Simulation summary

Crystal, Space group, Method, Remark, Result, observed
Fe0.5Co0.31B0.13C0.06 metallic glass, -, DFT (r2SCAN), a learned potential made the glass, vibrational entropy at 300 K 3.05 k_B per atom; zero-point energy (ZPE) 47.6 meV/atom, -
NaCl-type thallium monobromide (TlBr), -, r2SCAN+rVV10, -, phonon entropy at 50 K 39.6 J/(mol K); phonon entropy at 100 K 70.0 J/(mol K); phonon entropy at 200 K 103.4 J/(mol K); phonon entropy at 298 K 123.2 J/(mol K); phonon entropy at 600 K 157.8 J/(mol K); phonon entropy at 1000 K 183.4 J/(mol K), TlBr (Pm-3m): standard entropy 28.6 cal/(mol K) (298.15 K)
FrCm2F8, C2/m, DFT (r2SCAN), -, energy above the ground-state hull 0.0 meV/atom; DOS at the Fermi level 0.62 per eV per atom; unrenormalised electronic heat capacity coefficient 1.74 ×10⁻⁴ k_B/K per atom; crystal density 7.97 g cm⁻³; total magnetic moment 13 μB per formula unit; formation energy with SOC -3.740 eV per atom, -
Li3LaBi2, No. 164, DFT (r2SCAN), -, phonon entropy at 50 K 34.8 J/(mol K); phonon entropy at 100 K 85.8 J/(mol K); phonon entropy at 200 K 162.6 J/(mol K); phonon entropy at 298 K 216.0 J/(mol K); phonon entropy at 600 K 316.2 J/(mol K); phonon entropy at 1000 K 391.2 J/(mol K), -
SrO2, I4/mmm, "r2SCAN, harmonic", -, upper edge divided by lower edge of the lowest-frequency gap in the r2SCAN phonon spectrum (set to 1 without a gap) 2.31; vibrational zero-point energy at the r²SCAN level 48.5 meV/atom; harmonic vibrational entropy at 298 K from r2SCAN 86.4 J/(mol K), standard entropy 59 J/(mol K) (298 K)
PaTcO5, No. 15, DFT (r2SCAN), -, energy above the ground-state hull 46 meV/atom; E_coh per atom 6.49 eV per atom; DOS at the Fermi level 0.29 per eV per atom; unrenormalised electronic heat capacity coefficient 4.83 mJ/(mol K²); crystal density 7.10 g cm⁻³; formation energy with SOC -2.670 eV per atom, -
Y4CoPd3, Pmm2, DFT (r2SCAN), -, energy above the ground-state hull 47 meV/atom; E_coh per atom 4.86 eV per atom; DOS at the Fermi level 0.65 per eV per atom; unrenormalised electronic heat capacity coefficient 12.24 mJ/(mol K²); crystal density 6.97 g cm⁻³, -
a-Ga0.53Zn0.33W0.14O1.545, -, r2SCAN+rVV10, a learned potential made the glass, vibrational entropy at 300 K 2.54 k_B per atom; zero-point energy (ZPE) 68.6 meV/atom, -